Q: What does r2SCAN give for a (001)-oriented La5AsS4 surface (space group I4/mmm)?
A: The surface energy γ is 0.64 J/m2.

Q: What does r²SCAN+U give for a (312)-oriented Mn4Al2B4O12Te surface (space group I-42m)?
A: The surface energy γ is 1.13 J/m2.

Task: estimate the r2SCAN result for a (001)-oriented Y2Ir2Si surface (space group Immm).
Answer: surface energy γ 1.16 J/m2

Q: What does r²SCAN+SOC give for a (010)-oriented LaPdZn2Si surface (space group Imm2) (8.6 Å film)?
A: The surface energy γ is 1.20 J/m2.